Calculated properties

compound, symmetry, system, theory, result
(101) Ca5MnO6 surface, C2/m, "top layer Ca5MnO6, then Ca5MnO6", r2SCAN+U, Δz of surface O (positive away from the slab center) -0.05 Å; Δz of surface Ca (positive away from the slab center) -0.01 Å; Δz of surface Mn (positive away from the slab center) -0.19 Å
(111) PtHg2 surface, P4/mmm, "top layer PtHg2, then PtHg2", DFT (r2SCAN), Δz of surface Pt (positive away from the slab center) -0.19 Å; Δz of surface Hg (positive away from the slab center) 0.16 Å